Computed values

formula, space group, system, functional, result
ordered Mg₀.₅Zn₀.₅Se, "I4̄2d, tetragonal", Zn(2p3/2) photoemission peak, HSE, binding energy from the valence band top 1017.91 eV
trirutile-type nickel antimonate, -, O(1s) photoemission peak, r2SCAN+U, binding energy from the valence band top 528.69 eV
LiNbO3-type magnesium titanate, -, Ti(2p3/2) photoemission peak, HSE, binding energy from the valence band top 454.86 eV
Ba₂H₃Br, "P3̄m1, trigonal", Ba(3d5/2) photoemission peak, HSE, binding energy from the valence band top 775.68 eV
ordered In₀.₇₅Al₀.₂₅Sb, "P4̄3m, cubic", "In(3d) photoemission peak, reference: indium, in space group 139", r²SCAN, binding energy from the valence band top 444.04 eV; binding energy shift 0.14 eV; initial state part of the shift -0.26 eV; screening part of the shift 0.40 eV
stannite Cu₂CdSnTe₄, -, Sn(3d5/2) photoemission peak, HSE, binding energy from the valence band top 483.18 eV
BaCoOS, Cmcm, "Ba 3d core level, reference: barium, in space group 229", r²SCAN, binding energy from the valence band top 779.70 eV; binding energy shift -0.80 eV; initial state part of the shift -2.22 eV; screening part of the shift 1.42 eV
Zn₂SnSiAs₄, "I4̄, tetragonal", Si(2p3/2) photoemission peak, HSE, binding energy from the valence band top 99.93 eV
CaV₃O₈, "C2/m, monoclinic", O(1s) photoemission peak, HSE, binding energy from the valence band top 527.09 eV
BaCa₂MgSi₂O₈, "P3̄, trigonal", "O(1s) photoemission peak, reference: IrO2, in space group 136", r²SCAN, binding energy from the valence band top 528.46 eV; binding energy shift -1.54 eV; initial state part of the shift -4.01 eV; screening part of the shift 2.47 eV
ordered Hf₀.₅Zr₀.₅O₂, "P2₁, monoclinic", Hf(4f7/2) photoemission peak, HSE, binding energy from the valence band top 13.63 eV
ordered ZnSe₀.₅S₀.₅, "R3m, rhombohedral", "Zn(2p) photoemission peak, reference: zinc, in space group 194", r²SCAN, binding energy from the valence band top 1021.25 eV; binding energy shift -0.55 eV; initial state part of the shift -1.74 eV; screening part of the shift 1.18 eV